DFT results

r²SCAN+D3(BJ)-ATM run on YGaV2O8 (I-4) finished: cell volume = 256.8 Å³, number of formula units Z = 2
HSE run on Cu6As2O6SeS (R3, No. 146) (remark: doubtful: it relaxed to a cell whose proportions differ from the given one's by over 8%) finished: volume of the conventional unit cell (hexagonal axes, 48 atoms) = 829.0 Å³
GGA-PBE run on Ho8FeRh4B12 (holmium iron rhodium boride) (C2/m, No. 12) finished: unit cell volume (50 atoms) = 707.0 Å³
r²SCAN run on Mn5Co8Ge3 (manganese cobalt germanide) (Pm-3m, No. 221) finished: unit cell volume (16 atoms) = 183.8 Å³
PET-OMAD-S (machine-learned potential) run on fluorite-type PtAl2 (Fm-3m) finished: volume of the conventional unit cell (Z = 4) = 204.9 Å³
SevenNet-l3i5 (machine-learned potential) run on CaCdSe2 (R-3m) finished: unit cell volume (hexagonal axes) = 301.2 Å³, number of formula units Z = 3
r²SCAN run on LiPdF5 (C2/c) finished: unit cell volume (Z = 4) = 371.8 Å³
HSE12s run on Co-Ni compound Co8Ni (I4/mmm, No. 139) (remark: doubtful: it relaxed to a cell whose proportions differ from the given one's by over 8%) finished: unit cell volume = 223.7 Å³, number of formula units Z = 2, volume per atom = 12.43 Å³
r²SCAN run on Zn4SSeTe2 (Cm, No. 8) finished: cell volume = 396.3 Å³, number of formula units Z = 2
r²SCANh run on MgAl2Si34C36 (Cm) finished: unit cell volume (146 atoms) = 1520 Å³, volume per atom = 10.41 Å³
GGA-PBEsol run on Co2AgCu (P1) finished: cell volume (4 atoms) = 49.31 Å³
GGA-PBE run on In3GaO6 (R3) finished: volume of the unit cell (hexagonal axes) = 369.4 Å³, number of formula units Z = 3